First-principles data

According to r²SCAN, the (3 3 1) facet of antifluorite Li₂Se (Li-terminated, with Se beneath) has an outer atoms move out from slab middle (Li) of -0.11 Å.
At the r²SCAN level, neutral interstitial O in In₇GaP₄As₄ (space group Pmm2, #25) (32-atom supercell, referenced to the pure elements) shows a defect formation energy of -1.38 eV.
According to r2SCAN+rVV10, C₈H₂₄N₂O₄S (space group P4₂/nmc, #137) has an electron density of states mass of 0.97 m_e, an effective density of conduction states at 300 K of 2.4e+19 per cm³, a distance to the next conduction band of 0.38 eV, a hole mass of 37 m_e, a hole density of states mass of 24 m_e and an effective density of valence states at 300 K of 3e+21 per cm³.
At the r²SCAN level, LaNiAuGa₂ intermetallic (space group P4/nmm, #129) shows a quadrupole coupling size (Ni) of 5.10 MHz and a highest NQR line (Ni) of 2.55 MHz.
At the r²SCAN level, HfVP (hafnium vanadium phosphide) (space group Pnma, #62) shows a bulk modulus of 195 GPa.
At the r2SCAN shifted to the HSE06 gap level, Dy₃Cu₃Sb₄ (dysprosium copper antimonide) (space group I4̄3d, #220) shows a direct absorption at 589 nm of 57 per μm and an efficiency of an ideal solar cell 0.5 μm thick by direct absorption of 16.9 %.
At the r²SCAN level, Pt4AgAu4 (space group I4/mmm) shows a plasma frequency of 5.92 eV, a rms Fermi velocity of 6.17 ×10⁵ m/s, a resistivity times mean free path of 9.43 ×10⁻¹⁶ Ω m², a lowest plasma frequency of 5.56 eV, a highest plasma frequency of 6.60 eV and a resistivity times mean free path along best axis of 7.46 ×10⁻¹⁶ Ω m².
According to r2SCAN+rVV10, Sr2ZnAs2 (space group Cmc21) (at 300 K) has a median speed (heat carriers along the worst direction) of 1.8 km/s and a median lifetime (heat carriers along the worst direction) of 7.7 ps.
Experiment gives Hg2TeO3 (Pma2) a density of 8.12 g/cm³ (magnolite, X-ray). According to r2SCAN+rVV10, Hg₂TeO₃ (space group Pma2, #28) has an energy above hull of 46 meV/atom, a cohesive energy of 2.78 eV/atom, a density of 8.21 g/cm³ and a formation energy with spin-orbit coupling of -0.682 eV/atom.
At the r²SCAN level, the (0 0 1) facet of Au₅Cu₂ intermetallic (space group C2/c, #15) (thickness t = 10.8 Å) (remark: doubtful: the cells may differ in a second way, such as a distortion that only some of them made, so their differences needn't come from the stated change) shows a work function of 4.97 eV.
According to r2SCAN+rVV10, RbLaS2 (space group R-3m) has an electron mass (in the ab plane) of 0.67 m_e and an electron mass (along c) of 0.68 m_e.
According to r2SCAN+rVV10 shifted to the HSE06 gap, Cs₃Br₃F (space group C2/m, #12) has a refractive index at long wavelengths of 1.74, an electronic permittivity of 3.01, a refractive index at 589 nm of 1.95, a birefringence at long wavelengths of 0.292, a birefringence at 589 nm of 0.628 and an onset of direct absorption at 1 per μm of 2.39 eV.
Experiment gives Ar (solid, Fm-3m) at ambient pressure a density of 1.77 g/cm³ (solid). Experiment gives Ar (α, fcc, Fm-3m) at ambient pressure a = 5.316 Å (solid below -189.35 C). At the HSE06+D3 level, fcc Ar (space group Fm-3m) (at 4 GPa) shows a lattice constant a of 4.774 Å, a density of 2.438 g/cm³, a mean distance to the nearest neighbour of 3.376 Å, a shortest distance from Ar to its first shell of neighbours of 3.376 Å, a longest distance from Ar to its first shell of neighbours of 3.376 Å and a change in volume of -36.22 %.
According to r²SCAN, CuCrZrS₄ (copper chromium zirconium sulfide) (space group Cm, #8) (at T = 300 K) has a median speed (heat carriers along the best direction) of 2.3 km/s and a median lifetime (heat carriers along the best direction) of 11 ps.
At the r²SCAN level, Cd₂Zn₂S₃Se (space group Cmm2, #35) (+1.2% strain applied along the [010] axis) shows a longest distance from Zn to its first shell of neighbours of 2.463 Å and a mean transverse strain of -0.390 %.
At the r²SCAN level, SrSc₄Ag₅ intermetallic (space group P4/mmm, #123) shows a width of hyperbolic range of 0.00 eV and a mean interband ε2 from 800 to 2500 nm of 22.